DFT results

We ran HSEsol on Mg$_6$Zn$_7$InTe$_7$Se$_7$ (space group R3) and found that its cell volume (hexagonal axes) is 4605 Å³ and its number of formula units Z is 6.
When Ag$_3$SeF (space group R3) is calculated with DFT (PBEsol), the cell volume (hexagonal axes) is 291.0 Å³ and the number of atoms in the cell is 15.
We ran HSE06 hybrid DFT on Ba$_2$Bi$_2$O$_2$Te$_3$ (space group C2/m) and found that its cell volume is 551.8 Å³ and its number of formula units Z is 2.
When Ca$_2$La$_2$Rh$_3$ (space group R$\bar{3}$m) is calculated with r2SCAN meta-GGA, the cell volume (hexagonal axes, Z = 3) is 510.9 Å³.
When Lu2MgGe2 (space group P4/mbm) is calculated with r2SCAN meta-GGA, the cell volume is 208.6 Å³ and the number of atoms in the cell is 10.
We ran PET-OMAD-S (machine-learned potential) on NbWO$_4$ (space group P2$_1$/c) and found that its cell volume (12 atoms) is 123.8 Å³.
When CsScTe$_2$ (space group C2/c) is calculated with DFT (PBEsol), the cell volume (16 atoms) is 690.9 Å³.
We ran r2SCAN meta-GGA on NbMo4 (space group R-3m) and found that its cell volume (hexagonal axes) is 240.6 Å³ and its number of formula units Z is 3.
We ran r2SCAN meta-GGA on PbAg2Se2 (space group P-3m1) and found that its cell volume (5 atoms) is 123.2 Å³.
When BeHgZn2S4 (space group R3m) is calculated with B3LYP, the cell volume (hexagonal axes, Z = 3) is 496.8 Å³ and the volume per atom is 20.70 Å³.
When InF$_3$ (indium trifluoride) (space group R$\bar{3}$c) is calculated with DFT (PBEsol), the cell volume (hexagonal axes, 24 atoms) is 359.2 Å³ and the volume per atom is 14.97 Å³.
We ran r2SCAN meta-GGA on V$_2$GaO$_6$ (space group C2/m) and found that its cell volume (Z = 2) is 189.4 Å³ and its volume per atom is 10.52 Å³.
We ran DFT-LDA on MgCdSe2 (space group P-6m2) and found that its cell volume (4 atoms) is 101.9 Å³.
We ran DFT (PBE) on GaAlP$_2$ (space group Pmc2$_1$) and found that its cell volume is 166.9 Å³, its number of formula units Z is 2 and its volume per atom is 20.86 Å³.
When RbNaPb2As2 (space group Cm) is calculated with HSE06 hybrid DFT, the cell volume is 387.3 Å³ and the number of formula units Z is 2.
We ran r2SCAN meta-GGA on BiTaO$_4$ (bismuth orthotantalate) (space group C2/c) and found that its cell volume is 316.3 Å³ and its number of formula units Z is 4.
When Cd2SeTe (space group R3m) is calculated with Stillinger-Weber (force field), the cell volume (hexagonal axes) is 368.7 Å³ and the number of atoms in the cell is 12.
When VMo$_4$ (space group C2/m) is calculated with PET-OMat-S (machine-learned potential), the cell volume is 153.0 Å³, the number of formula units Z is 2 and the volume per atom is 15.30 Å³.
We ran DFT (PBEsol) on Al (space group R-3m) and found that its cell volume (hexagonal axes) is 837.1 Å³ and its number of atoms in the cell is 36.
When CdHg3I2Br6 (space group Pmm2) is calculated with MACE-MPA-0+D3(BJ) (machine-learned potential), the cell volume (12 atoms) is 423.4 Å³.
When Nb3N (space group R-3c) is calculated with r2SCAN meta-GGA, the cell volume (hexagonal axes, 24 atoms) is 357.4 Å³.
When GdFe$_2$Si$_2$ (space group I4/mmm) is calculated with TM, the cell volume (Z = 2) is 146.5 Å³ and the volume per atom is 14.65 Å³.
We ran DFT (PBEsol) on Ag$_2$BiGaO$_4$ (space group P$\bar{3}$m1) and found that its cell volume is 116.6 Å³, its number of formula units Z is 1 and its volume per atom is 14.57 Å³.
We ran r2SCAN meta-GGA on ordered Hf$_{0.5}$Ti$_{0.5}$WO$_4$ (space group Cmmm) and found that its cell volume is 272.5 Å³, its number of atoms in the cell is 24 and its volume per atom is 11.35 Å³.
We ran HSE06 hybrid DFT on PbSiGe2 (space group Pmm2) and found that its cell volume is 208.5 Å³, its number of formula units Z is 2 and its volume per atom is 26.07 Å³.
We ran DFT (PBEsol) on ordered Cd$_{0.5}$Hg$_{0.25}$Zn$_{0.25}$Se (space group Amm2) and found that its cell volume (16 atoms) is 430.0 Å³ and its volume per atom is 26.87 Å³.
When Sc4V6C9 (space group P2/m) is calculated with r2SCAN meta-GGA, the cell volume is 201.0 Å³, the number of atoms in the cell is 19 and the volume per atom is 10.58 Å³.
When Li$_3$Fe$_2$NiO$_6$ (space group C2/m) is calculated with PBE+U, the cell volume is 220.6 Å³, the number of atoms in the cell is 24 and the volume per atom is 9.190 Å³.
We ran HSE06 hybrid DFT on Ba$_3$V$_2$O$_8$ (barium orthovanadate) (space group R$\bar{3}$m) and found that its cell volume (hexagonal axes, Z = 3) is 620.8 Å³.
When MnP-type platinum monogermanide (space group Pnma) is calculated with optB88-vdW, the cell volume (Z = 4) is 135.9 Å³ and the volume per atom is 16.99 Å³.
We ran r2SCAN meta-GGA on LaNb$_3$O$_9$ (space group Pnma) and found that its cell volume (52 atoms) is 633.9 Å³ and its volume per atom is 12.19 Å³.
We ran r2SCAN meta-GGA on La$_2$PdCu$_3$Sb$_4$ (space group P$\bar{4}$m2) and found that its cell volume is 221.6 Å³, its number of atoms in the cell is 10 and its volume per atom is 22.16 Å³.